First-principles data

Task: estimate the MS2 result for K2HfTaO6 [Fm-3m].
Answer: DOS within ~0.2 eV of E_F 0.509 states/eV per atom